Calculated properties

Compound  Symmetry  Functional  Result
rhombohedral BaPdZn$_2$  R$\bar{3}$m, No. 166  HSE  unit cell volume (hexagonal axes, Z = 3) 298.0 Å³; volume per atom 24.83 Å³
tetragonal aluminium tantalate  P$\bar{4}$m2, No. 115  PET-OMat-S (machine-learned potential)  unit cell volume (6 atoms) 60.82 Å³
trigonal In$_9$Al$_2$GaTe$_3$Se$_9$  P31m, No. 157  PET-OMAD-S+D3(BJ) (machine-learned potential)  unit cell volume 666.1 Å³; number of atoms in the cell 24; volume per atom 27.76 Å³
AlBN2  Pmn21  PET-MAD-S 1.6+D3(BJ) (machine-learned potential)  unit cell volume 63.43 Å³; number of formula units Z 2
tetragonal NaReO$_2$F$_4$  P$\bar{4}$2$_1$m, No. 113  r2SCAN+rVV10  unit cell volume 220.6 Å³; number of formula units Z 2
cubic K$_3$BiTe$_3$  P2$_1$3, No. 198  r2SCAN+rVV10  unit cell volume (Z = 4) 1084 Å³
CdHg4Zn3Se8  R3m  r²SCAN  unit cell volume (hexagonal axes) 1286 Å³; number of formula units Z 3
TiCu5  Cmmm  HSE  unit cell volume (12 atoms) 153.2 Å³; volume per atom 12.76 Å³